r²SCAN gives Cs2AgNbS4 [Fddd] a conventional cell volume (Z = 8) of 2125 Å³ and a volume per atom of 33.21 Å³.
HSE gives RbNaPtC2 [P3m1] a conventional cell volume (5 atoms) of 117.7 Å³.